Compound, Symmetry, experiment, Method, Remark, Formation energy from the elements [eV/atom]
cubic SrTiO3, -, formation enthalpy -398.9 kcal/mol, DFT-r2SCAN, -, -3.5
Mo2CrNiN, "P4/mmm, #123", -, DFT-HSE06, doubtful: it includes the strain energy of another functional's geometry, 0.2